- Y2Ru4Ge3P (P4mm): r2SCAN n(Ge 4p) per atom summed over filled states 2.8, occupied Ge 4p band center relative to the Fermi level -3.72 eV, n(P 3p) per atom summed over filled states 3.4, occupied P 3p band center relative to the Fermi level -4.98 eV
- AgAlS2 (P3m1): r2SCAN n(Ag 4d) per atom summed over filled states 9.8, Ag 4d-band center vs. VBM (occupied states) -3.01 eV, n(Al 3p) per atom summed over filled states 1.7, n(S 3p) per atom summed over filled states 4.8, S 3p-band center vs. VBM (occupied states) -2.77 eV
- Ba2Au6InGa (C2/m): r2SCAN n(Ba 5p) per atom summed over filled states 6.0, occupied Ba 5p band center relative to the Fermi level -14.13 eV, n(Au 5d) per atom summed over filled states 9.7, occupied Au 5d band center relative to the Fermi level -4.56 eV, n(In 5s) per atom summed over filled states 1.4, occupied In 5s band center relative to the Fermi level -6.16 eV
- Na2CaMgBi2 (Pmc2_1): r²SCAN+rVV10 n(Bi 6s) per atom summed over filled states 1.8, Bi 6s-band center vs. VBM (occupied states) -10.32 eV, n(Bi 6p) per atom summed over filled states 4.8, Bi 6p-band center vs. VBM (occupied states) -1.71 eV
- SrNi2Ga5 (Immm): r2SCAN n(Ni 3d) per atom summed over filled states 8.9, occupied Ni 3d band center relative to the Fermi level -2.18 eV, n(Ga 4s) per atom summed over filled states 1.2, occupied Ga 4s band center relative to the Fermi level -6.45 eV, n(Ga 4p) per atom summed over filled states 2.3, occupied Ga 4p band center relative to the Fermi level -3.48 eV
- Ca2Ir3PtSi4 (P-4m2): r2SCAN n(Ir 5d) per atom summed over filled states 8.2, occupied Ir 5d band center relative to the Fermi level -3.47 eV, n(Pt 5d) per atom summed over filled states 9.0, occupied Pt 5d band center relative to the Fermi level -4.68 eV, n(Si 3p) per atom summed over filled states 2.9, occupied Si 3p band center relative to the Fermi level -4.32 eV
- Zr2CuAs (Amm2): r2SCAN n(Zr 4d) per atom summed over filled states 3.2, occupied Zr 4d band center relative to the Fermi level -2.02 eV, n(Cu 3d) per atom summed over filled states 9.6, occupied Cu 3d band center relative to the Fermi level -3.61 eV, n(As 4s) per atom summed over filled states 1.5, occupied As 4s band center relative to the Fermi level -12.20 eV
- Cu2CdSnS4 (Pmn21): r2SCAN n(Cu 3d) per atom summed over filled states 9.8, Cu 3d-band center vs. VBM (occupied states) -1.77 eV, n(Cd 4d) per atom summed over filled states 10, Cd 4d-band center vs. VBM (occupied states) -8.98 eV, n(Sn 5s) per atom summed over filled states 1.2, Sn 5s-band center vs. VBM (occupied states) -9.19 eV
- fluoborite (Mg3(BO3)F3): r2SCAN n(B 2p) per atom summed over filled states 1.0, B 2p-band center vs. VBM (occupied states) -3.82 eV, n(O 2p) per atom summed over filled states 5.2, O 2p-band center vs. VBM (occupied states) -2.14 eV, n(F 2p) per atom summed over filled states 5.8, F 2p-band center vs. VBM (occupied states) -3.26 eV
- CeRuPO (P4/nmm): r2SCAN n(P 3p) per atom summed over filled states 3.4, occupied P 3p band center relative to the Fermi level -4.39 eV, n(O 2p) per atom summed over filled states 4.6, occupied O 2p band center relative to the Fermi level -4.74 eV
- In5Te (Cm): r2SCAN n(Te 5p) per atom summed over filled states 4.2, occupied Te 5p band center relative to the Fermi level -3.30 eV
- Fe4Ir5Ga (P4/mmm): r2SCAN n(Ga 4p) per atom summed over filled states 2.3, occupied Ga 4p band center relative to the Fermi level -5.48 eV